DFT results

Calculations on MgCoRuO6 [P-31c] with r2SCAN+U yield an E_f of -1.39 eV/atom.
With DFT (r2SCAN), we obtain for CoPtBe2 [Fm-3m] an E_f of -0.56 eV/atom.
Calculations on Cu3I2Cl [Imm2] with r2SCAN+rVV10 yield an E_f of -0.29 eV/atom.
With r2SCAN+rVV10, we obtain for C28H30N4O14S2 [P-1] an E_f of -0.42 eV/atom.
With r2SCAN+U, we obtain for Np2O2Br5 [C2/m] an E_f of -2.04 eV/atom.
With r2SCAN+rVV10, we obtain for PbAs2O6 [P-31m] an E_f of -1.45 eV/atom.
Calculations on RbRuBrCl6 [P1] with r2SCAN+rVV10 yield an E_f of -0.99 eV/atom.
Calculations on Nb2B2C [R-3m] with DFT (r2SCAN) yield an E_f of -0.70 eV/atom.
With r2SCAN+U+rVV10, we obtain for MoSeF7 [P-3m1] an E_f of -2.10 eV/atom.
With MACE-MPA-0 (machine-learned potential), we obtain for NiSnBi2 [P3m1] an E_f of 0.21 eV/atom.
Calculations on TiNbRu2 [Cmmm] with DFT (r2SCAN) yield an E_f of -0.53 eV/atom.
Calculations on TlSrVO4 [P212121] with DFT (r2SCAN) yield an E_f of -2.59 eV/atom.
Calculations on YZr4N6 [Cmcm] with DFT (r2SCAN) yield an E_f of -1.92 eV/atom.
With DFT (r2SCAN), we obtain for Rh3PtGe2 [Pmc21] an E_f of -0.45 eV/atom.
With DFT (r2SCAN), we obtain for CrNi15Cu4 [P4/mmm] an E_f of 0.05 eV/atom.
Calculations on BaNiS2 [P4/nmm] with r2SCAN+rVV10 yield an E_f of -1.46 eV/atom.
With RPA@r2SCAN, we obtain for WMn2Si [Fm-3m] an E_f of -0.22 eV/atom.
With DFT (r2SCAN), we obtain for LiLuIn2F6 [Fm-3m] an E_f of -3.01 eV/atom.
With hybrid DFT (HSE06), we obtain for CsKS [Pnma] (remark: doubtful: it includes the strain energy of another functional's geometry) an E_f of -1.11 eV/atom.
Calculations on Sr3LaRhO6 [R-3c] with DFT (r2SCAN) yield an E_f of -2.73 eV/atom.
With r2SCAN+U+rVV10, we obtain for TlVSbI6 [P312] an E_f of -0.54 eV/atom.
With DFT (r2SCAN), we obtain for CaZnS2 [Cmc2_1] an E_f of -1.59 eV/atom.
With DFT (r2SCAN), we obtain for In2Cu2Sn [C2/c] an E_f of 0.05 eV/atom.
With DFT (r2SCAN), we obtain for PbCdSn2Te3Se [Pmmm] an E_f of -0.39 eV/atom.